| Formula | Symmetry | System | Method | Result | observed |
|---|---|---|---|---|---|
| Sc$_2$Cu$_2$Sr$_3$O$_5$S$_2$ | I4/mmm, tetragonal | - | DD-r²SCANH with spin-orbit coupling | theoretical band-gap energy 3.69 eV | band gap 3.14 eV (undoped) |
| Cu$_3$BaSb$_2$ | C2/m, monoclinic | - | r2SCAN | reflectance at a wavelength of 450 nm 44 %; reflectance at a wavelength of 550 nm 41 %; reflectance at a wavelength of 633 nm 43 %; reflectance at a wavelength of 650 nm 43 % | - |
| tin(II) oxide carbodiimide | Pccn, orthorhombic | - | r²SCAN+SOC | intrinsic charge-carrier density (n$_i$, 900 K) 4e+15 per cm³ | - |
| TiTl$_2$NaF$_6$ | I4/mmm, tetragonal | - | r²SCAN+U | in-plane (ab) electron effective mass 0.66 mₑ; electron effective mass along the c axis 0.29 mₑ | - |
| β-SnF2 | P212121 | - | r2SCAN | elastic stiffness C11 18.4 GPa; elastic stiffness C12 20.5 GPa; elastic stiffness C13 5.1 GPa; elastic stiffness C22 28.3 GPa; elastic stiffness C23 8.6 GPa; elastic stiffness C33 22.8 GPa | - |
| BaCa2Zn6 | P6/mmm | - | r2SCAN | plasma energy 4.87 eV; Fermi velocity v$_F$ (rms) 5.95 ×10⁵ m/s; resistivity–mean free path product (ρλ) 13.6 ×10⁻¹⁶ Ω m²; lowest plasma frequency ω$_p$ 4.69 eV; plasma frequency along the direction where it is highest 5.21 eV; best-axis ρλ 11.3 ×10⁻¹⁶ Ω m² | - |
| Bi$_6$RhBa$_2$ | P$\bar{3}$m1, trigonal | - | r²SCAN+rVV10 | G-modulus 11.8 GPa; elastic modulus 32.7 GPa; Poisson's ratio 0.38; crystal density 9.58 g/cm^3; bulk modulus under hydrostatic loading 45.7 GPa; universal elastic anisotropy (A$_U$) 0.41 | - |
| tetragonal AmNi2GeP | I4mm | - | r2SCAN | nearest-neighbour Ni–P distance 2.27 angstrom; nearest-neighbour Ni–Ge distance 2.36 angstrom; nearest-neighbour Am–Ni distance 3.07 angstrom | - |
| Ga$_2$InN$_2$As | P3m1, trigonal | (10$\bar{1}$0) biaxial strain, ε = +1.2% | SevenNet-l3i5 (machine-learned potential) | ΔE vs. the undeformed cell 2.229 meV/atom; mean in-plane stress σ$_∥$ (positive = tensile) 1.760 GPa | - |
| DyTbCs$_2$S$_4$ | P$\bar{3}$m1, trigonal | - | r²SCAN+rVV10 | V/N 28.6 Å3/atom | - |
| half-Heusler ZrNiSn | F-43m | - | r2SCAN | E$_f$ -0.75 eV/atom | - |
| CrBi$_2$O$_6$ | Aea2, orthorhombic | - | r2SCAN | strongest IR peak position 439 cm-1; integrated intensity of the strongest infrared absorption band 1223 km/mol; total IR intensity 10754 km/mol; highest LO frequency of the IR-active modes 993 cm-1 | - |